Crystal  Space group  Method  Result
CsI₂Br  Pnma  r²SCAN+rVV10  energy above hull 0.0 meV/atom; cohesive energy 2.35 eV/atom; density 4.55 g/cm³; formation energy with spin-orbit coupling -1.055 eV/atom
NiVO(PO₄)₂  Pnma  r²SCAN+U  energy above hull 120 meV/atom; density 3.17 g/cm³